At the PBE level, RbLiBeCl4 [#23] shows a volume of the unit cell (Z = 2) of 395.1 Å³ and a volume per atom of 28.22 Å³.
At the r²SCAN level, Li2SrCu2P2 [#166] shows a unit cell volume (hexagonal axes, Z = 3) of 343.1 Å³.
At the HSE06 level, In2Ti2O7 [Fd-3m] shows a volume of the unit cell (88 atoms) of 975.0 Å³.
According to r²SCAN, LiGd2HI4 [#51] has a unit cell volume (Z = 2) of 457.0 Å³ and a volume per atom of 28.56 Å³.